r2SCAN+rVV10 predicts that HgMnH6 (space group C2/m) has an atomic volume of 10.1 Å3/atom.